First-principles data

formula & symmetry & functional & remark & total magnetic moment [μB per formula unit] \\
\hline
Cu$_{3}$ScS$_{3}$ & #194 & HSE06 & - & 0.16 \\
KLuPtHfO$_{6}$ & #146 & r²SCAN+rVV10 & - & 0.00 \\
RbCrS$_{2}$O$_{8}$ & #147 & OFR2 & - & 3.0 \\
Ba$_{2}$CuIO$_{6}$ & #139 & r²SCAN & - & 0.11 \\
PdSn$_{2}$ & #216 & r²SCAN & - & 0.00 \\
TaRuO$_{4}$ & #14 & r²SCAN & another spin order may be lower & 1.00 \\
VPt$_{2}$Al & #225 & SCAN+rVV10 & another spin order may be lower & 2.34 \\
K2PtS2 & Immm & HSE06 & - & 0.00 \\
Cd$_{2}$MnI$_{5}$Cl & #8 & rVV10 & another spin order may be lower & 5.00 \\
BeGe$_{2}$O$_{5}$ & #58 & r²SCAN & - & 0.00 \\
Mn$_{2}$IrO$_{4}$ & #10 & optB88-vdW & another spin order may be lower & 9.00 \\
Nb2RuB2 & P4/mnc & r²SCAN & - & 0.00 \\
LaScCo$_{4}$B$_{4}$ & #123 & r²SCAN & - & 0.00 \\
τ-MnAl & - & SCAN & other calculations of this phase find no net moment & 2.68 \\
Ag$_{2}$Se & #63 & r²SCAN+rVV10 & - & 0.00 \\
Ba$_{3}$Er$_{4}$O$_{9}$ & #155 & GGA-PBE & 4f moments left out & 0.00 \\
Ba4Ru3O10 & Cmce & r²SCAN+D3 & in its own antiferromagnetic order & 0.00 \\
La2Ni7 & R-3m & r²SCAN & - & 1.33 \\
Mn2Co3Zn & P-3m1 & PBEsol+SOC & another spin order may be lower & 7.17 \\
Ni5AuPd2 & Cmmm & r²SCAN & another spin order may be lower & 4.52 \\
C15 CaIr2 & Fd-3m & r²SCAN & - & 0.4 \\
L12-ordered CoPt$_{3}$ & - & r²SCAN & doubtful & 2.90 \\
Pr$_{5}$CuBi$_{3}$ & #193 & r²SCAN & 4f moments left out; the magnetic order is undecided & 1.13 \\
RbAlGe2O6 & P1 & r²SCAN+rVV10 & - & 0.00 \\